Computed values

[PET-OMat-S (machine-learned potential)] NiCo6Rh in P4/mmm: volume of the conventional unit cell = 90.89 Å³, number of formula units Z = 1
[LAK] wurtzite HgSe in P63mc: volume of the conventional unit cell = 126.2 Å³, number of formula units Z = 2
[r²SCAN+D3(BJ)] Be2Br3Cl in Cm: volume of the conventional unit cell (12 atoms) = 304.9 Å³
[HSE06+D3(BJ)] Nb2Ti2SeS in Imma: volume of the conventional unit cell = 388.1 Å³, number of formula units Z = 4
[MACE-MPA-0 (machine-learned potential)] Bi3Sb3WO12 in R3: volume of the conventional unit cell (hexagonal axes, 57 atoms) = 933.5 Å³
[r²SCAN+U] CeLa2Te2Br5 in I4/mmm: volume of the conventional unit cell (40 atoms) = 1296 Å³
[r²SCAN+D3(BJ)] C6H8B2O4 in P-1: volume of the conventional unit cell = 174.2 Å³, number of formula units Z = 1
[DFT (r2SCAN)] zinc-blende BP in F-43m: volume of the conventional unit cell = 93.36 Å³, number of formula units Z = 4
[DFT (r2SCAN)] PbP in R3m: volume of the conventional unit cell (hexagonal axes, 12 atoms) = 358.8 Å³
[r²SCAN-L] GaMg7 in Fm-3m: volume of the conventional unit cell = 670.0 Å³, number of atoms in the cell = 32
[DFT (r2SCAN)] AlScPAs in P-4m2: volume of the conventional unit cell (8 atoms) = 195.1 Å³
[DFT (r2SCAN)] NbZrC2 in R-3m: volume of the conventional unit cell (hexagonal axes, 12 atoms) = 144.9 Å³, volume per atom = 12.08 Å³
[DFT (r2SCAN)] V2Ag4O7 in C2/c: volume of the conventional unit cell (Z = 4) = 733.7 Å³
[DFT (PBE)] Y2ScAlO6 in P4/mmm: volume of the conventional unit cell (10 atoms) = 115.9 Å³, volume per atom = 11.59 Å³
[DFT (r2SCAN)] ZnK2Se2 in Ibam: volume of the conventional unit cell (Z = 4) = 588.1 Å³
[DFT (r2SCAN)] NaAu(SO4)2 in P21/c: volume of the conventional unit cell = 328.6 Å³, number of atoms in the cell = 24, volume per atom = 13.69 Å³
[RPBE] InGa in R-3m: volume of the conventional unit cell (hexagonal axes, 6 atoms) = 149.4 Å³, volume per atom = 24.89 Å³
[r²SCAN+rVV10] HgS in Pmmn: volume of the conventional unit cell (12 atoms) = 301.8 Å³, volume per atom = 25.15 Å³
[DFT (PBEsol)] pyrite-type PtAs2: volume of the conventional unit cell = 214.2 Å³, number of formula units Z = 4
[MACE-MPA-0 (machine-learned potential)] InCuAg2 in Pmm2: volume of the conventional unit cell = 70.84 Å³, number of formula units Z = 1, volume per atom = 17.71 Å³
[r²SCAN+D4] Al5P3Bi2 in R3m: volume of the conventional unit cell (hexagonal axes) = 732.2 Å³, number of atoms in the cell = 30
[BLYP] SnZr3 in Pm-3m: volume of the conventional unit cell = 93.75 Å³, number of formula units Z = 1
[DFT (PBE)] Ge2STe in Cm: volume of the conventional unit cell = 202.0 Å³, number of formula units Z = 2
[DFT (r2SCAN)] CuAu2 in I4/mmm: volume of the conventional unit cell = 93.46 Å³, number of formula units Z = 2